Calculated properties

Crystal, Symmetry, Functional, Minimum optical phonon frequency ω_min at the Γ point (imaginary modes negative) [cm⁻¹], Direction-averaged CLTE at room temperature [ppm/K], Linear thermal expansion coefficient perpendicular to the c axis at room temperature [ppm/K], Linear thermal expansivity along c at room temperature [ppm/K], Macroscopic Grüneisen parameter at room temperature, CP(T = 300 K) [J/(mol K)]
GaSiP, No. 160, DFT (r2SCAN), 74.21, 4.641, 4.664, 4.595, 0.721, 63.33